Calculated properties

Task: estimate the HISS result for BiZn4CsAs2 [No. 123] (-1% uniaxial strain along [001]).
Answer: volume per atom 25.3 Å³/atom

Task: estimate the r2SCAN result for Pd8SnGe2 [Immm].
Answer: unscreened plasma frequency 4.73 eV, rms electron group velocity at EF 7.00 ×10⁵ m/s, figure of merit ρ0λ 15.9 ×10⁻¹⁶ Ω m², minimum plasma energy ħω_p 4.02 eV, largest principal plasma frequency 5.24 eV and ρλ product along the best axis 13.0 ×10⁻¹⁶ Ω m²

Q: What does HSE06 give for SnFeZnF6 [No. 5]?
A: The theoretical electronic band gap is 3.38 eV.

Task: estimate the r2SCAN result for Ti4BC2 [No. 63].
Answer: Bader partial charge averaged over Ti sites 1.50 e, Bader partial charge averaged over B sites -1.94 e and Bader partial charge averaged over C sites -2.03 e

Task: estimate the r2SCAN result for PtGeSe [No. 14].
Answer: Pt–Ge nearest-neighbor distance 2.45 Å and Ge–Se nearest-neighbor distance 2.48 Å

Q: What does r2SCAN+rVV10 give for NbFrCl6 [No. 15]?
A: The splitting of the top two valence bands is 0.00 eV.

Task: estimate the r2SCAN+DMFT at 600 K, paramagnetic result for Os3Ba4O12 [No. 166] (double counting: following, bands: r2scan, kelvin: 600).
Answer: Eg (DMFT, paramagnetic) 0.0 eV and instantaneous on-site magnetic moment m_inst (DMFT) 2.04 μB

Q: What does PBEsol give for V3CN2 [No. 46]?
A: The average DOS within approximately ±0.4 eV of the Fermi level is 0.319 states/eV per atom, the VRH shear modulus G is 161.6 GPa, the E_Hill is 410.3 GPa, the polycrystalline Poisson's ratio ν (Hill average) is 0.269, the speed of sound (longitudinal, polycrystalline) is 9.399 km s⁻¹ and the transverse sound velocity vt of the polycrystalline aggregate is 5.280 km s⁻¹.

Task: estimate the r2SCAN result for Bi4AuPd5 [No. 79].
Answer: volume-specific absorption cross-section σ_abs/V of a small sphere in H₂O (400–700 nm) 13 μm²/μm³ and volume-specific absorption cross-section σ_abs/V of a small sphere in H₂O (700–1350 nm) 3.1 μm²/μm³

Task: estimate the r2SCAN result for MoY6O12 [No. 148] (at 600 K).
Answer: κL 2.2 W/m·K, isotopically pure lattice thermal conductivity 2.2 W/m·K, lattice contribution to the thermal conductivity with 100 nm grains 1.9 W/m·K, lattice contribution to the thermal diffusivity 0.75 mm²/s, volumetric heat capacity at constant volume 2.88 MJ/(m³ K) and heat-capacity-weighted mean anharmonic linewidth relative to frequency (%) 6.5

Q: What does SevenNet-l3i5 (machine-learned potential) give for Ca3Mg4 [I4/mmm]?
A: The elastic constant C44 is 15.54 GPa and the polycrystalline Poisson's ratio ν (Hill average) is 0.343.

Q: What does r2SCAN+rVV10 give for P4S5 [P21]?
A: The G is 8 GPa and the Young's modulus is 19 GPa.